compound; symmetry; case; theory; formation energy with Fermi level in mid gap [eV]
CuLi2NaBr4; I-42m, No. 121; Mg_{Li} center, chemical potentials set by the host's decomposition products; r²SCAN+rVV10 with HSE06 band edges; 1.95
SnCdCu2Te2S2; Fmm2, No. 42; S_{Te} center, Δμ at the growth limit of lowest defect ΔH_f; r²SCAN+rVV10 with HSE06 band edges; -0.02